First-principles data

Task: estimate the r2SCAN, for the best-conducting or the mean polarisation result for cubic perovskite SrTaO$_3$.
Answer: lowest plasmon excitation energy (polarization-averaged or polarized along the best-conducting direction) 2.63 eV

Q: What does r2SCAN, for the best-conducting or the mean polarisation give for orthorhombic Cs$_2$K$_2$O [Cmcm, No. 63] (wavelength: 633, thickness: 10)?
A: The lowest plasmon excitation energy (polarization-averaged or polarized along the best-conducting direction) is 2.25 eV.